First-principles data

orthorhombic ThLiRbO3 (Cmcm, no. 63) was studied in DFT (r2SCAN), where its CBM effective mass equals 0.53 m0. Within DFT-PBEsol, orthorhombic Pb4SrSe4S (Immm, no. 71) (remark: doubtful) is found to have a CBM effective mass of 0.19 m0. monoclinic AlGaTe3 (Cc, no. 9) was studied in DFT-PBEsol, where its CBM effective mass equals 0.21 m0. monoclinic ScBr2I (C2/m, no. 12) was studied in r²SCAN+D3(BJ), where its CBM effective mass equals 1.27 m0. rhombohedral AlScGa6O12 (R-3, no. 148) was studied in DFT-PBEsol, where its CBM effective mass equals 0.27 m0. Within r²SCAN+rVV10, Al2SbP (P-4m2) is found to have a CBM effective mass of 0.28 m0. Within DFT (r2SCAN), triclinic Ga4Sr3O9 (P-1, no. 2) is found to have a CBM effective mass of 0.39 m0. monoclinic Ag4Ge2S4TeSe (Cm, no. 8) was studied in DFT (r2SCAN), where its CBM effective mass equals 0.14 m0. Within r²SCAN+rVV10, tetragonal Zr3Ba4S10 (I4/mmm, no. 139) is found to have a CBM effective mass of 0.30 m0. Within r²SCAN+rVV10, orthorhombic C4H9FNO3P (P2_12_12_1, no. 19) is found to have a CBM effective mass of 1.00 m0.